DFT results

r2SCAN predicts that RbKFe4S6 in Amm2 has a Rb 4p PDOS per atom integrated over occupied states of 6.0, a mean energy of the filled rubidium 4p states measured from the valence band edge of -10.55 eV, a K 3p PDOS per atom integrated over occupied states of 6.0, a mean energy of the filled potassium 3p states measured from the valence band edge of -13.68 eV, a Fe 3d PDOS per atom integrated over occupied states of 6.4 and a mean energy of the filled iron 3d states measured from the valence band edge of -3.12 eV.

r2SCAN gives Ti2RhGa in F-43m a Ga 4p PDOS per atom integrated over occupied states of 2.7 and a centroid of the occupied Ga 4p PDOS (EF = 0) of -2.92 eV.

r2SCAN gives Nb4Ir5Zn in P4/mmm a Nb 4d PDOS per atom integrated over occupied states of 4.1, a centroid of the occupied Nb 4d PDOS (EF = 0) of -2.79 eV, an Ir 5d PDOS per atom integrated over occupied states of 8.0, a centroid of the occupied Ir 5d PDOS (EF = 0) of -3.11 eV, a Zn 3d PDOS per atom integrated over occupied states of 10 and a centroid of the occupied Zn 3d PDOS (EF = 0) of -7.11 eV.

r2SCAN gives La2YAl2 in P4/mbm an Al 3p PDOS per atom integrated over occupied states of 2.3 and a centroid of the occupied Al 3p PDOS (EF = 0) of -1.16 eV.

r2SCAN gives VP4 in C2/c a V 3d PDOS per atom integrated over occupied states of 4.1, a centroid of the occupied V 3d PDOS (EF = 0) of -2.05 eV, a P 3p PDOS per atom integrated over occupied states of 3.5 and a centroid of the occupied P 3p PDOS (EF = 0) of -4.97 eV.

r2SCAN predicts that TaVW2 in F-43m has a Ta 5d PDOS per atom integrated over occupied states of 4.1, a centroid of the occupied Ta 5d PDOS (EF = 0) of -2.12 eV, a V 3d PDOS per atom integrated over occupied states of 3.9, a centroid of the occupied V 3d PDOS (EF = 0) of -1.36 eV, a W 5d PDOS per atom integrated over occupied states of 5.0 and a centroid of the occupied W 5d PDOS (EF = 0) of -2.34 eV.

r2SCAN+rVV10 predicts that TlSnBr5 in C2/c has a Tl 6s PDOS per atom integrated over occupied states of 2.0, a mean energy of the filled thallium 6s states measured from the valence band edge of -3.23 eV, a Tl 6p PDOS per atom integrated over occupied states of 0.8, a Sn 5s PDOS per atom integrated over occupied states of 1.2, a mean energy of the filled tin 5s states measured from the valence band edge of -7.73 eV and a Sn 5p PDOS per atom integrated over occupied states of 1.9.

r2SCAN+rVV10 gives Na2TlAgBr6 in R3 a Tl 6s PDOS per atom integrated over occupied states of 1.2, a mean energy of the filled thallium 6s states measured from the valence band edge of -5.99 eV, a Tl 6p PDOS per atom integrated over occupied states of 1.4, an Ag 4d PDOS per atom integrated over occupied states of 9.9, a mean energy of the filled silver 4d states measured from the valence band edge of -2.23 eV and a Br 4p PDOS per atom integrated over occupied states of 5.5.

r2SCAN+rVV10 predicts that SrCuSb in P-6m2 has a Cu 3d PDOS per atom integrated over occupied states of 9.8, a centroid of the occupied Cu 3d PDOS (EF = 0) of -3.11 eV, a Sb 5s PDOS per atom integrated over occupied states of 1.7, a centroid of the occupied Sb 5s PDOS (EF = 0) of -9.68 eV, a Sb 5p PDOS per atom integrated over occupied states of 4.6 and a centroid of the occupied Sb 5p PDOS (EF = 0) of -2.69 eV.

r2SCAN predicts that ScRh2Si in Cmcm has a Sc 3d PDOS per atom integrated over occupied states of 1.8, a centroid of the occupied Sc 3d PDOS (EF = 0) of -2.44 eV, a Rh 4d PDOS per atom integrated over occupied states of 8.4, a centroid of the occupied Rh 4d PDOS (EF = 0) of -2.88 eV, a Si 3p PDOS per atom integrated over occupied states of 2.7 and a centroid of the occupied Si 3p PDOS (EF = 0) of -4.22 eV.

r2SCAN gives NaNdO2 in I4_1/amd a Nd 5d PDOS per atom integrated over occupied states of 1.3, a mean energy of the filled neodymium 5d states measured from the valence band edge of -1.79 eV, an O 2p PDOS per atom integrated over occupied states of 5.0 and a mean energy of the filled oxygen 2p states measured from the valence band edge of -1.22 eV.

r2SCAN gives NpO(AsO4) in C2/c a Np 6d PDOS per atom integrated over occupied states of 1.5, a mean energy of the filled neptunium 6d states measured from the valence band edge of -4.32 eV, a Np 5f PDOS per atom integrated over occupied states of 3.6, a mean energy of the filled neptunium 5f states measured from the valence band edge of -1.60 eV, an As 4s PDOS per atom integrated over occupied states of 0.5 and a mean energy of the filled arsenic 4s states measured from the valence band edge of -9.20 eV.

r2SCAN+U+rVV10 predicts that Mn(N2H5)2(SO4)2 in P-1 has a Mn 3d PDOS per atom integrated over occupied states of 5.2, a mean energy of the filled manganese 3d states measured from the valence band edge of -2.29 eV, a N 2p PDOS per atom integrated over occupied states of 3.8, a mean energy of the filled nitrogen 2p states measured from the valence band edge of -7.47 eV, a H 1s PDOS per atom integrated over occupied states of 0.4 and a mean energy of the filled hydrogen 1s states measured from the valence band edge of -8.27 eV.

r2SCAN+rVV10 predicts that Cs5AsP4Se12 in P4_2/m has a Cs 5p PDOS per atom integrated over occupied states of 6.0, a mean energy of the filled cesium 5p states measured from the valence band edge of -8.06 eV, an As 4s PDOS per atom integrated over occupied states of 2.0, a mean energy of the filled arsenic 4s states measured from the valence band edge of -9.92 eV, an As 4p PDOS per atom integrated over occupied states of 2.7 and a P 3p PDOS per atom integrated over occupied states of 3.0.

r2SCAN+rVV10 predicts that C12H8CuN8NiO4 in C2/c has an O 2p PDOS per atom integrated over occupied states of 4.7, a mean energy of the filled oxygen 2p states measured from the valence band edge of -4.48 eV, a N 2p PDOS per atom integrated over occupied states of 3.3, a mean energy of the filled nitrogen 2p states measured from the valence band edge of -5.09 eV, a H 1s PDOS per atom integrated over occupied states of 0.7 and a mean energy of the filled hydrogen 1s states measured from the valence band edge of -6.57 eV.

r2SCAN gives CaPt2B2C in I4/mmm a Pt 5d PDOS per atom integrated over occupied states of 8.9, a centroid of the occupied Pt 5d PDOS (EF = 0) of -4.36 eV, a B 2p PDOS per atom integrated over occupied states of 2.6, a centroid of the occupied B 2p PDOS (EF = 0) of -5.55 eV, a C 2p PDOS per atom integrated over occupied states of 3.6 and a centroid of the occupied C 2p PDOS (EF = 0) of -4.00 eV.

r2SCAN predicts that Fe7P4 in P-6m2 has a Fe 3d PDOS per atom integrated over occupied states of 6.9, a centroid of the occupied Fe 3d PDOS (EF = 0) of -2.67 eV, a P 3p PDOS per atom integrated over occupied states of 3.8 and a centroid of the occupied P 3p PDOS (EF = 0) of -5.35 eV.

r2SCAN predicts that CaPd2Sn in Pmmn has a Pd 4d PDOS per atom integrated over occupied states of 9.5, a centroid of the occupied Pd 4d PDOS (EF = 0) of -3.05 eV, a Sn 5s PDOS per atom integrated over occupied states of 1.5, a centroid of the occupied Sn 5s PDOS (EF = 0) of -7.81 eV, a Sn 5p PDOS per atom integrated over occupied states of 3.2 and a centroid of the occupied Sn 5p PDOS (EF = 0) of -2.88 eV.

r2SCAN gives Ti2C in Pnma a Ti 3d PDOS per atom integrated over occupied states of 2.8, a centroid of the occupied Ti 3d PDOS (EF = 0) of -1.93 eV, a C 2p PDOS per atom integrated over occupied states of 3.4 and a centroid of the occupied C 2p PDOS (EF = 0) of -3.45 eV.

r2SCAN gives Ag5AsSe6 in C2/m an Ag 4d PDOS per atom integrated over occupied states of 9.7, a centroid of the occupied Ag 4d PDOS (EF = 0) of -4.12 eV, an As 4s PDOS per atom integrated over occupied states of 1.9, a centroid of the occupied As 4s PDOS (EF = 0) of -10.69 eV, an As 4p PDOS per atom integrated over occupied states of 2.8 and a Se 4p PDOS per atom integrated over occupied states of 4.6.

r2SCAN predicts that La2Co3Sn in R-3m has a Sn 5s PDOS per atom integrated over occupied states of 1.3, a centroid of the occupied Sn 5s PDOS (EF = 0) of -7.82 eV, a Sn 5p PDOS per atom integrated over occupied states of 3.0 and a centroid of the occupied Sn 5p PDOS (EF = 0) of -2.75 eV.

r2SCAN predicts that Mn2PtAuSb2 in R3m has a Mn 3d PDOS per atom integrated over occupied states of 5.4, a centroid of the occupied Mn 3d PDOS (EF = 0) of -3.54 eV, a Pt 5d PDOS per atom integrated over occupied states of 9.1, a centroid of the occupied Pt 5d PDOS (EF = 0) of -4.05 eV, an Au 5d PDOS per atom integrated over occupied states of 9.6 and a centroid of the occupied Au 5d PDOS (EF = 0) of -5.80 eV.

r2SCAN+rVV10 gives KNaPb2As2 in P3m1 a K 3p PDOS per atom integrated over occupied states of 6.0, a mean energy of the filled potassium 3p states measured from the valence band edge of -15.02 eV, a Pb 6s PDOS per atom integrated over occupied states of 1.7, a mean energy of the filled lead 6s states measured from the valence band edge of -8.37 eV, a Pb 6p PDOS per atom integrated over occupied states of 2.3 and an As 4s PDOS per atom integrated over occupied states of 1.7.

r2SCAN gives La11Mn3C18 in R-3 a C 2p PDOS per atom integrated over occupied states of 3.1 and a mean energy of the filled carbon 2p states measured from the valence band edge of -4.25 eV.

r2SCAN+rVV10 gives KAg2LaCl6 in R3 a K 3p PDOS per atom integrated over occupied states of 6.0, a mean energy of the filled potassium 3p states measured from the valence band edge of -12.57 eV, an Ag 4d PDOS per atom integrated over occupied states of 9.9, a mean energy of the filled silver 4d states measured from the valence band edge of -1.99 eV, a La 5d PDOS per atom integrated over occupied states of 1.5 and a La 4f PDOS per atom integrated over occupied states of 0.2.

r2SCAN predicts that Ti2TaPb in P4/mmm has a Ti 3d PDOS per atom integrated over occupied states of 2.9, a centroid of the occupied Ti 3d PDOS (EF = 0) of -1.33 eV, a Ta 5d PDOS per atom integrated over occupied states of 4.2, a centroid of the occupied Ta 5d PDOS (EF = 0) of -1.42 eV, a Pb 6s PDOS per atom integrated over occupied states of 1.5 and a centroid of the occupied Pb 6s PDOS (EF = 0) of -9.46 eV.

r2SCAN+U gives CeNi(PO4)2 in P-3m1 a P 3p PDOS per atom integrated over occupied states of 1.0, a mean energy of the filled phosphorus 3p states measured from the valence band edge of -5.05 eV, an O 2p PDOS per atom integrated over occupied states of 5.0 and a mean energy of the filled oxygen 2p states measured from the valence band edge of -2.82 eV.

r2SCAN gives AcCoC2 in Amm2 an Ac 6d PDOS per atom integrated over occupied states of 2.0, a centroid of the occupied Ac 6d PDOS (EF = 0) of -3.96 eV, an Ac 5f PDOS per atom integrated over occupied states of 0.5, a centroid of the occupied Ac 5f PDOS (EF = 0) of -3.13 eV, a Co 3d PDOS per atom integrated over occupied states of 7.8 and a centroid of the occupied Co 3d PDOS (EF = 0) of -1.58 eV.

r2SCAN gives Sr3Ir3Ga8 in Immm an Ir 5d PDOS per atom integrated over occupied states of 8.2, a centroid of the occupied Ir 5d PDOS (EF = 0) of -2.57 eV, a Ga 4s PDOS per atom integrated over occupied states of 1.2, a centroid of the occupied Ga 4s PDOS (EF = 0) of -6.54 eV, a Ga 4p PDOS per atom integrated over occupied states of 2.3 and a centroid of the occupied Ga 4p PDOS (EF = 0) of -3.16 eV.

r2SCAN gives Zr2MnIr3Si4 in P-4m2 a Si 3p PDOS per atom integrated over occupied states of 2.9 and a centroid of the occupied Si 3p PDOS (EF = 0) of -4.29 eV.

r2SCAN+rVV10 gives C18H6F18N2 in P-1 a F 2p PDOS per atom integrated over occupied states of 5.2 and a mean energy of the filled fluorine 2p states measured from the valence band edge of -5.75 eV.

r2SCAN gives Sc2AuAl in P4/mmm a Sc 3d PDOS per atom integrated over occupied states of 1.9, a centroid of the occupied Sc 3d PDOS (EF = 0) of -2.17 eV, an Au 5d PDOS per atom integrated over occupied states of 9.5, a centroid of the occupied Au 5d PDOS (EF = 0) of -5.32 eV, an Al 3p PDOS per atom integrated over occupied states of 2.6 and a centroid of the occupied Al 3p PDOS (EF = 0) of -2.62 eV.